Calculated properties

At the r²SCAN+rVV10 level, fluorite-type praseodymium dihydride (110)/hexagonal calcium monophosphide (10-10) (remark: this method failed a lab check: work of separation) shows a work of interfacial separation of 1.05 J/m2. At the DFT-PBEsol level, Cd6HfO8 (Fm-3m) (remark: without LO-TO splitting) shows a highest-frequency Γ mode without LO–TO splitting of 582 cm⁻¹. According to DFT-r2SCAN, Cu2MgSiSe3S (Cm) has a maximum thickness-shear electromechanical coupling coefficient k² of 0.9 %, a maximum effective transverse piezoelectric coefficient e_31,f of 0.23 C m⁻² and a highest piezoelectric harvester figure of merit of 0.7 GPa. According to r²SCAN+U, KTlPuCl6 (Cc) has a site-projected magnetic moment of Pu of 3.87 μB. At the r²SCAN with HSE06 band edges level, a Bi-site vacancy in α-Bi2Mo3O12 (4e site (0.09, 0.13, 0.42)) (remark: further charges may be stable) shows a zero-phonon line for electron capture in charge state +1 of 2.48 eV, a relaxation energy E_rel (electron capture, initial charge +1) of 1.48 eV, a ⟨ħω⟩ (e⁻ capture, initial q = +1) of 75 meV, a classical barrier for electron capture by multiphonon emission at a center of charge +1 of 0.17 eV, a PL peak position for radiative electron capture by the +1 charge state of 1.00 eV and a PL FWHM (300 K, electron capture, initial charge +1) of 0.83 eV. According to r²SCAN+rVV10 with HSE06 band edges, a F self-interstitial in PtOF2 (Pca21) has an ε(+1/0) − E_v of 0.55 eV, an E_c − ε(+1/0) of 1.86 eV, an ε(0/-1) − E_v of 2.07 eV and an E_c − ε(0/-1) of 0.35 eV. At the isotropic Eliashberg theory in r²SCAN level, CsPb12 (I4/mmm) shows a superconducting critical temperature T_c from the isotropic Eliashberg equations of 5.1 K. At the DFT-PBEsol level, Ti2Si3C5 (R3m) (remark: doubtful) shows a lattice thermal conductivity in the c direction at 300 K of 27.45 W/mK.